Simulation summary

| crystal | functional | free energy of segregation to grain boundaries [eV] | segregation energy at the deepest site [eV] | volume added per dissolved atom [Å³] |
|---|---|---|---|---|
| solid solution of fluorine in aluminum at a temperature of 600 K | r2SCAN | -0.747 | -0.688 | 4.63 |